Computed values

Compound, Symmetry, Theory, Result
La4IrPd, P21/m, r²SCAN, energy above the convex hull 35 meV/atom; atomisation energy per atom 5.10 eV per atom; electronic DOS g(E_F) 1.03 per eV per atom; unrenormalised electronic heat capacity coefficient 14.58 mJ/(mol K²); density 7.92 g/cm³; formation energy with SOC -0.598 eV per atom
cubic TiVMo2, F-43m, r²SCAN, energy above the convex hull 52 meV/atom; atomisation energy per atom 5.23 eV per atom; electronic DOS g(E_F) 0.88 per eV per atom; unrenormalised electronic heat capacity coefficient 8.32 mJ/(mol K²); density 7.88 g/cm³
Ta2Te, P4/nmm, r2SCAN+rVV10, energy above the convex hull 2 meV/atom; atomisation energy per atom 6.65 eV per atom; electronic DOS g(E_F) 0.82 per eV per atom; unrenormalised electronic heat capacity coefficient 5.76 mJ/(mol K²); density 12.58 g/cm³; formation energy with SOC -0.261 eV per atom
ScNiRu2B, P4/mmm, r²SCAN, energy above the convex hull 90 meV/atom; atomisation energy per atom 5.93 eV per atom; electronic DOS g(E_F) 0.58 per eV per atom; unrenormalised electronic heat capacity coefficient 6.80 mJ/(mol K²); density 8.12 g/cm³